First-principles data

CoScVS<sub>4</sub> (cobalt scandium vanadium sulfide) (space group P4<sub>1</sub>22, no. 91)
functional: r2SCAN+rVV10
volume of the conventional unit cell (Z = 4): 522.2 Å³

AlCu<sub>2</sub>InO<sub>16</sub>W<sub>4</sub> (space group C2, no. 5)
functional: GGA-PBE
volume of the conventional unit cell (48 atoms): 549.8 Å³

Y<sub>3</sub>NbO<sub>7</sub> (yttrium niobium oxide) (space group C222<sub>1</sub>, no. 20)
functional: r²SCAN
volume of the conventional unit cell: 585.2 Å³
number of atoms in the cell: 44

AsAuSi (space group P2<sub>1</sub>3, no. 198)
functional: GGA-PBE
volume of the conventional unit cell: 228.4 Å³
number of atoms in the cell: 12

intermetallic Mg<sub>3</sub>Ga<sub>9</sub>Al<sub>2</sub> (space group Immm, no. 71)
functional: r²SCAN
volume of the conventional unit cell: 509.0 Å³
number of formula units Z: 2

CsNiAl<sub>2</sub>Si (cesium nickel aluminum silicide) (space group P4/nmm, no. 129)
functional: r2SCAN+rVV10
volume of the conventional unit cell (10 atoms): 211.4 Å³
volume per atom: 21.14 Å³

RaCuScS<sub>3</sub> (radium copper scandium sulfide) (space group Cmcm, no. 63)
functional: r²SCAN
volume of the conventional unit cell: 532.8 Å³
number of atoms in the cell: 24

SrTeO3 (space group R3m)
functional: HSE
volume of the conventional unit cell (hexagonal axes, 15 atoms): 283.1 Å³
volume per atom: 18.87 Å³

intermetallic Li<sub>2</sub>CdPb (space group Fm-3m, no. 225)
functional: r²SCAN
volume of the conventional unit cell (Z = 4): 315.1 Å³
volume per atom: 19.69 Å³

BiBrO<sub>2</sub>Sr (space group Cmcm, no. 63)
functional: HSE
volume of the conventional unit cell (Z = 4): 428.2 Å³

GdMnSi (gadolinium manganese silicide) (space group P4/nmm, no. 129)
functional: r²SCAN
volume of the conventional unit cell: 118.4 Å³
number of formula units Z: 2

intermetallic Ag<sub>5</sub>Au (space group Cmmm, no. 65)
functional: r²SCAN
volume of the conventional unit cell (12 atoms): 207.7 Å³

Pb<sub>2</sub>CdZnSe<sub>4</sub> (lead cadmium zinc selenide) (space group Pm, no. 6)
functional: HSE
volume of the conventional unit cell: 256.6 Å³
number of atoms in the cell: 8

Sc<sub>2</sub>In<sub>2</sub>Al<sub>3</sub>As<sub>7</sub> (scandium indium aluminum arsenide) (space group Cm, no. 8)
functional: PET-OMat-S (machine-learned potential)
volume of the conventional unit cell: 584.5 Å³
number of atoms in the cell: 28

Sc3As2Se (space group Immm)
functional: r²SCAN
volume of the conventional unit cell: 245.6 Å³
number of formula units Z: 2

In<sub>2</sub>O<sub>16</sub>Rb<sub>2</sub>Te<sub>6</sub> (space group P-1, no. 2)
functional: revTPSS
volume of the conventional unit cell (Z = 1): 464.9 Å³
volume per atom: 17.88 Å³

CSe2 (space group Pnma)
functional: r2SCAN+D3(BJ)
volume of the conventional unit cell: 350.6 Å³
number of atoms in the cell: 12

Cs<sub>2</sub>AgBr (cesium silver bromide) (space group R3m, no. 160)
functional: MACE-MPA-0 (machine-learned potential)
volume of the conventional unit cell (hexagonal axes, 12 atoms): 645.7 Å³

Nb<sub>2</sub>MoB<sub>2</sub> (niobium molybdenum boride) (space group P4/mbm, no. 127)
functional: r²SCAN
volume of the conventional unit cell: 122.2 Å³
number of atoms in the cell: 10

intermetallic YPd<sub>8</sub>Au<sub>2</sub> (space group C2/m, no. 12)
functional: r²SCAN
volume of the conventional unit cell (22 atoms): 356.6 Å³

Na2CdGe2Se6 (space group Cc)
functional: B3LYP
remark: it relaxed far from the starting structure
volume of the conventional unit cell (44 atoms): 1360 Å³

intermetallic WMn<sub>4</sub>Sn<sub>4</sub> (space group C2/m, no. 12)
functional: r²SCAN
volume of the conventional unit cell: 351.9 Å³
number of formula units Z: 2

Cd<sub>7</sub>Cu<sub>16</sub>S<sub>16</sub>Sn<sub>8</sub>Te<sub>16</sub>W (space group Cm, no. 8)
functional: r2SCAN+rVV10
volume of the conventional unit cell (128 atoms): 3200 Å³

PbGe3S4 (space group Cm)
functional: GGA-PBEsol
volume of the conventional unit cell: 337.8 Å³
number of atoms in the cell: 16